First-principles data

HSE06 with spin–orbit coupling predicts that free carriers (electrons) in BiAgSeS (No. 186) has a Seebeck coefficient at 300 K and a carrier concentration of 1e+18 cm⁻³ of -346 μV K⁻¹, a Seebeck coefficient at 300 K and a carrier concentration of 1e+19 cm⁻³ of -163 μV K⁻¹ and a Seebeck coefficient at 300 K and a carrier concentration of 1e+20 cm⁻³ of -60 μV K⁻¹.

HSE06 with spin–orbit coupling predicts that electrons in CuInSiTe4 (I-4) has a Seebeck coefficient at 300 K and a carrier concentration of 1e+18 cm⁻³ of -516 μV K⁻¹, a Seebeck coefficient at 300 K and a carrier concentration of 1e+19 cm⁻³ of -321 μV K⁻¹, a Seebeck coefficient at 300 K and a carrier concentration of 1e+20 cm⁻³ of -148 μV K⁻¹ and a Seebeck coefficient at 300 K and a carrier concentration of 1e+21 cm⁻³ of -49 μV K⁻¹.

HSE06 with spin–orbit coupling gives electrons in LiTaO2 (P63/mmc) a Seebeck coefficient at 300 K and a carrier concentration of 1e+18 cm⁻³ of -601 μV K⁻¹, a Seebeck coefficient at 300 K and a carrier concentration of 1e+19 cm⁻³ of -404 μV K⁻¹, a Seebeck coefficient at 300 K and a carrier concentration of 1e+20 cm⁻³ of -222 μV K⁻¹ and a Seebeck coefficient at 300 K and a carrier concentration of 1e+21 cm⁻³ of -110 μV K⁻¹.

r2SCAN with spin–orbit coupling gives hole-type charge carriers in SnGe₃Te₄ (No. 31) (remark: The undoped crystal's own electrons and holes change the coefficient by 10 μV/K or more up to 10¹⁸ per cm³ at 600 K and up to 10¹⁹ at 900 K, and the second set's often at heavier doping and lower temperature too. Those values hang on the gap, and on giving electrons and holes the same relaxation time. r2SCAN usually makes a gap too narrow. HSE06 gives these bands a gap of 0.64 eV) a Seebeck coefficient at 300 K and a carrier concentration of 1e+18 cm⁻³ of 455 μV K⁻¹, a Seebeck coefficient at 300 K and a carrier concentration of 1e+19 cm⁻³ of 265 μV K⁻¹, a Seebeck coefficient at 300 K and a carrier concentration of 1e+20 cm⁻³ of 118 μV K⁻¹ and a Seebeck coefficient at 300 K and a carrier concentration of 1e+21 cm⁻³ of 45 μV K⁻¹.

HSE06 with spin–orbit coupling gives free carriers (electrons) in W₂CuLaO₈ (No. 2) a Seebeck coefficient at 300 K and a carrier concentration of 1e+18 cm⁻³ of -621 μV K⁻¹, a Seebeck coefficient at 300 K and a carrier concentration of 1e+19 cm⁻³ of -423 μV K⁻¹, a Seebeck coefficient at 300 K and a carrier concentration of 1e+20 cm⁻³ of -229 μV K⁻¹ and a Seebeck coefficient at 300 K and a carrier concentration of 1e+21 cm⁻³ of -70 μV K⁻¹.

r2SCAN with spin–orbit coupling predicts that hole-type charge carriers in MoBaO₄ (No. 141) has a Seebeck coefficient at 300 K and a carrier concentration of 1e+18 cm⁻³ of 788 μV K⁻¹, a Seebeck coefficient at 300 K and a carrier concentration of 1e+19 cm⁻³ of 590 μV K⁻¹, a Seebeck coefficient at 300 K and a carrier concentration of 1e+20 cm⁻³ of 392 μV K⁻¹ and a Seebeck coefficient at 300 K and a carrier concentration of 1e+21 cm⁻³ of 198 μV K⁻¹.

HSE06 with spin–orbit coupling gives free carriers (electrons) in scheelite-type WCaO₄ a Seebeck coefficient at 300 K and a carrier concentration of 1e+18 cm⁻³ of -658 μV K⁻¹, a Seebeck coefficient at 300 K and a carrier concentration of 1e+19 cm⁻³ of -460 μV K⁻¹, a Seebeck coefficient at 300 K and a carrier concentration of 1e+20 cm⁻³ of -266 μV K⁻¹ and a Seebeck coefficient at 300 K and a carrier concentration of 1e+21 cm⁻³ of -109 μV K⁻¹.

HSE06 with spin–orbit coupling gives electrons in ZrSe3 (Cmcm) a Seebeck coefficient at 300 K and a carrier concentration of 1e+18 cm⁻³ of -537 μV K⁻¹, a Seebeck coefficient at 300 K and a carrier concentration of 1e+19 cm⁻³ of -341 μV K⁻¹, a Seebeck coefficient at 300 K and a carrier concentration of 1e+20 cm⁻³ of -162 μV K⁻¹ and a Seebeck coefficient at 300 K and a carrier concentration of 1e+21 cm⁻³ of -38 μV K⁻¹.

r2SCAN with spin–orbit coupling gives free carriers (electrons) in SnHfCa₂O₆ (No. 14) a Seebeck coefficient at 300 K and a carrier concentration of 1e+18 cm⁻³ of -490 μV K⁻¹, a Seebeck coefficient at 300 K and a carrier concentration of 1e+19 cm⁻³ of -299 μV K⁻¹, a Seebeck coefficient at 300 K and a carrier concentration of 1e+20 cm⁻³ of -145 μV K⁻¹ and a Seebeck coefficient at 300 K and a carrier concentration of 1e+21 cm⁻³ of -50 μV K⁻¹.

r2SCAN with spin–orbit coupling gives hole-type charge carriers in SnRb₂I₆ (No. 225) (remark: The undoped crystal's own electrons and holes change the coefficient by 10 μV/K or more up to 10¹⁹ per cm³ at 300 K, up to 10²⁰ at 600 K and up to 10²⁰ at 900 K, and the second set's often at heavier doping and lower temperature too. Those values, of which some even have their sign reversed, hang on the gap, and on giving electrons and holes the same relaxation time. r2SCAN usually makes a gap too narrow. HSE06 gives these bands a gap of 0.56 eV) a Seebeck coefficient at 300 K and a carrier concentration of 1e+18 cm⁻³ of 50 μV K⁻¹, a Seebeck coefficient at 300 K and a carrier concentration of 1e+19 cm⁻³ of 317 μV K⁻¹, a Seebeck coefficient at 300 K and a carrier concentration of 1e+20 cm⁻³ of 159 μV K⁻¹ and a Seebeck coefficient at 300 K and a carrier concentration of 1e+21 cm⁻³ of 65 μV K⁻¹.

HSE06 with spin–orbit coupling predicts that free carriers (electrons) in Ag₃LiO₂ (No. 72) has a Seebeck coefficient at 300 K and a carrier concentration of 1e+18 cm⁻³ of -506 μV K⁻¹, a Seebeck coefficient at 300 K and a carrier concentration of 1e+19 cm⁻³ of -309 μV K⁻¹, a Seebeck coefficient at 300 K and a carrier concentration of 1e+20 cm⁻³ of -130 μV K⁻¹ and a Seebeck coefficient at 300 K and a carrier concentration of 1e+21 cm⁻³ of -32 μV K⁻¹.

r2SCAN with spin–orbit coupling gives free carriers (electrons) in Sn₃Mg₅K₂ (No. 139) (remark: The undoped crystal's own electrons and holes change the coefficient by 10 μV/K or more up to 10²⁰ per cm³ at 300 K, up to 10²¹ at 600 K and up to 10²¹ at 900 K, and the second set's often at heavier doping and lower temperature too. Those values hang on the overlap, and on giving electrons and holes the same relaxation time. r2SCAN can close a real gap. HSE06 gives these bands no gap) a Seebeck coefficient at 300 K and a carrier concentration of 1e+19 cm⁻³ of -1 μV K⁻¹, a Seebeck coefficient at 300 K and a carrier concentration of 1e+20 cm⁻³ of -12 μV K⁻¹ and a Seebeck coefficient at 300 K and a carrier concentration of 1e+21 cm⁻³ of -48 μV K⁻¹.

r2SCAN with spin–orbit coupling predicts that hole-type charge carriers in wurtzite-derived Mg₂PN₃ has a Seebeck coefficient at 300 K and a carrier concentration of 1e+18 cm⁻³ of 604 μV K⁻¹, a Seebeck coefficient at 300 K and a carrier concentration of 1e+19 cm⁻³ of 406 μV K⁻¹, a Seebeck coefficient at 300 K and a carrier concentration of 1e+20 cm⁻³ of 216 μV K⁻¹ and a Seebeck coefficient at 300 K and a carrier concentration of 1e+21 cm⁻³ of 72 μV K⁻¹.

r2SCAN with spin–orbit coupling gives free carriers (electrons) in ErLiS₂ (No. 166) a Seebeck coefficient at 300 K and a carrier concentration of 1e+18 cm⁻³ of -515 μV K⁻¹, a Seebeck coefficient at 300 K and a carrier concentration of 1e+19 cm⁻³ of -319 μV K⁻¹, a Seebeck coefficient at 300 K and a carrier concentration of 1e+20 cm⁻³ of -140 μV K⁻¹ and a Seebeck coefficient at 300 K and a carrier concentration of 1e+21 cm⁻³ of -37 μV K⁻¹.

HSE06 with spin–orbit coupling gives free carriers (electrons) in Sr₃As₂O₈ (No. 166) a Seebeck coefficient at 300 K and a carrier concentration of 1e+18 cm⁻³ of -377 μV K⁻¹, a Seebeck coefficient at 300 K and a carrier concentration of 1e+19 cm⁻³ of -189 μV K⁻¹ and a Seebeck coefficient at 300 K and a carrier concentration of 1e+20 cm⁻³ of -57 μV K⁻¹.

HSE06 with spin–orbit coupling gives free carriers (electrons) in TeO₂ (No. 43) a Seebeck coefficient at 300 K and a carrier concentration of 1e+18 cm⁻³ of -443 μV K⁻¹, a Seebeck coefficient at 300 K and a carrier concentration of 1e+19 cm⁻³ of -250 μV K⁻¹, a Seebeck coefficient at 300 K and a carrier concentration of 1e+20 cm⁻³ of -91 μV K⁻¹ and a Seebeck coefficient at 300 K and a carrier concentration of 1e+21 cm⁻³ of -51 μV K⁻¹.